Q: What does PET-OMat-S (machine-learned potential) give for In2SeBr6 (I4/m)?
A: The formation energy from the elements is -0.54 eV per atom.

Task: estimate the r²SCAN+rVV10 result for PtSeS (#12) (at 600 K).
Answer: a-axis lattice thermal conductivity 1.9 W/m-K, lattice contribution to the b-axis thermal conductivity 42 W/m-K and lattice thermal conductivity κl in the c direction 35 W/m-K

Task: estimate the DFT (r2SCAN) result for Sc2NiRh3 (#166).
Answer: EFG tensor eigenvalue Vzz for Sc -0.41 ×10²¹ V/m², asymmetry parameter η of the Sc EFG tensor 0.00, absolute value of the nuclear quadrupole coupling constant of scandium 2.17 MHz, highest pure quadrupole resonance frequency of scandium 0.464 MHz, EFG tensor eigenvalue Vzz for Ni -0.92 ×10²¹ V/m² and asymmetry parameter η of the Ni EFG tensor 0.00

Q: What does r²SCAN+rVV10 give for Na2Mg(SO3)2·2H2O (#2)?
A: The average Bader volume of Na is 8.8 Å³, the average Bader volume of Mg is 4.6 Å³, the average Bader volume of H is 1.5 Å³, the average Bader volume of S is 14.3 Å³ and the average Bader volume of O is 16.2 Å³.

Task: estimate the HSE06+SOC result for electron transport in Cd2B2O5 (cadmium pyroborate) (#2).
Answer: maximum PF/τ at 300 K 2.8 ×10¹⁰ W/(m K² s), maximum PF/τ at 600 K 7.7 ×10¹⁰ W/(m K² s) and maximum PF/τ at 900 K 14 ×10¹⁰ W/(m K² s)

Q: What does r²SCAN with HSE06 band edges give for an arsenic-on-aluminum antisite in AlAs (aluminum arsenide)?
A: The photoluminescence linewidth at 300 K for recombination of a valence-band hole with the defect in charge state 0 is 0.25 eV.

Q: What does DFT (r2SCAN) give for LaScHfIr2 (#119)?
A: The optical reflectivity R at 450 nm is 46 %, the optical reflectivity R at 550 nm is 49 %, the optical reflectivity R at 633 nm is 47 % and the optical reflectivity R at 650 nm is 49 %.

Q: What does DFT (r2SCAN) give for Ni3MoTe4 (#215)?
A: The plasma energy ħω_p is 1.89 eV, the root-mean-square Fermi velocity is 2.22 ×10⁵ m/s, the bulk resistivity × electron mean free path is 34.0 ×10⁻¹⁶ Ω m² and the transport spin polarisation is -21 %.

Q: What does PET-MAD-S 1.6 (machine-learned potential) give for CsScCdI6 (#149)?
A: The lowest optical-branch frequency at the BZ center (negative for an imaginary mode) is 26.81 1/cm.

Task: estimate the DFT (r2SCAN) result for La3TaPd12 (#123) (remark: metallic, and in good metals electrons carry most of the heat).
Answer: B/G 2.36, longitudinal wave velocity 4.38 km/s, vt 2.28 km/s, Debye sound velocity vD 2.55 km/s, Debye temperature (ΘD) 291 K and minimum lattice contribution to the thermal conductivity 0.73 W/m-K

Q: What does DFT (r2SCAN) give for MgTiN2 (#13) (temperature: 300)?
A: The lattice thermal conductivity along [001] at 300 K obtained by solving the BTE with r2SCAN force constants is 7.54 W/m-K.

Q: What does hybrid DFT (HSE06) give for SnSi7 (#156) (-2.4% uniaxial strain along [1-100])?
A: The computed energy gap is 0.00 eV.

Task: estimate the r²SCAN+rVV10 result for Li2AgIBr2 (Cmc21).
Answer: mh* along c 1.4 m0, hole eff. mass (b direction) 20 m0 and effective hole mass parallel to a 23 m0

Task: estimate the r²SCAN+SOC result for electron transport in NaZn2(HPO4)(PO4) (#2).
Answer: Seebeck coefficient (1e+18 cm⁻³ doping, 600 K) -498 μV/K, Seebeck coefficient (1e+19 cm⁻³ doping, 600 K) -302 μV/K and Seebeck coefficient (1e+20 cm⁻³ doping, 600 K) -128 μV/K

Q: What does r²SCAN+rVV10 give for Na2BaThTe4 (#10)?
A: The effective mass of holes at an angle of 3° to [101] is 0.60 m0, the hole eff. mass (b direction) is 1.7 m0 and the m*h (∥ [10−1]) is 6.3 m0.

Q: What does DFT (r2SCAN) give for ScMg2Au (#216)?
A: The imaginary part of the interband dielectric function at 0.5 eV is 0.57, the imaginary part of the interband dielectric function at 0.75 eV is 26, the imaginary part of the interband dielectric function at 1 eV is 54, the imaginary part of the interband dielectric function at 1.25 eV is 43, the imaginary part of the interband dielectric function at 1.5 eV is 25 and the imaginary part of the interband dielectric function at 2 eV is 12.